First-principles data

DFT-r2SCAN predicts that CaAuZn₂Al (Imm2, No. 44) has a gold 5d occupation number per atom of 9.7, a band center ε_5d − EF of occupied Au states of -5.20 eV, a zinc 3d occupation number per atom of 10, a band center ε_3d − EF of occupied Zn states of -7.52 eV, an aluminum 3p occupation number per atom of 3.1 and a band center ε_3p − EF of occupied Al states of -3.01 eV. r²SCAN+U predicts that Mg₇FeSi₄O₁₆ (P1̄, No. 2) has an iron 3d occupation number per atom of 6.2, a normalized first moment of the occupied Fe 3d projected density of states about the VBM of -3.23 eV, a silicon 3p occupation number per atom of 0.9, a normalized first moment of the occupied Si 3p projected density of states about the VBM of -5.76 eV, an oxygen 2p occupation number per atom of 5.3 and a normalized first moment of the occupied O 2p projected density of states about the VBM of -4.15 eV. DFT-r2SCAN gives Mg₁₄ZnBi (P6̄m2, No. 187) a zinc 3d occupation number per atom of 10, a band center ε_3d − EF of occupied Zn states of -7.35 eV, a bismuth 6s occupation number per atom of 2.0, a band center ε_6s − EF of occupied Bi states of -11.52 eV, a bismuth 6p occupation number per atom of 4.7 and a band center ε_6p − EF of occupied Bi states of -3.42 eV. r²SCAN+rVV10 predicts that HfNb₂Se₆ (C2/m, No. 12) has a hafnium 5d occupation number per atom of 2.8, a niobium 4d occupation number per atom of 4.0, a selenium 4p occupation number per atom of 4.4 and a band center ε_4p − EF of occupied Se states of -3.19 eV. r²SCAN+rVV10 predicts that Ag5InTe6 (C2/m) has a silver 4d occupation number per atom of 9.8, a band center ε_4d − EF of occupied Ag states of -4.45 eV, an indium 5s occupation number per atom of 1.2, a band center ε_5s − EF of occupied In states of -5.70 eV, an indium 5p occupation number per atom of 1.8 and a tellurium 5s occupation number per atom of 1.8. DFT-r2SCAN predicts that BaIn₂Sn₂ (I4/mmm, No. 139) has a tin 5s occupation number per atom of 1.5, a band center ε_5s − EF of occupied Sn states of -7.13 eV, a tin 5p occupation number per atom of 2.8 and a band center ε_5p − EF of occupied Sn states of -2.79 eV. r²SCAN+rVV10 gives C₈H₅FO₄ (P2₁/m, No. 11) a fluorine 2p occupation number per atom of 5.3 and a normalized first moment of the occupied F 2p projected density of states about the VBM of -5.23 eV. DFT-r2SCAN predicts that Nb₃V₄Sn₂ (P3̄m1, No. 164) has a niobium 4d occupation number per atom of 4.4, a band center ε_4d − EF of occupied Nb states of -2.17 eV, a vanadium 3d occupation number per atom of 3.9, a band center ε_3d − EF of occupied V states of -1.79 eV, a tin 5s occupation number per atom of 1.3 and a band center ε_5s − EF of occupied Sn states of -8.84 eV.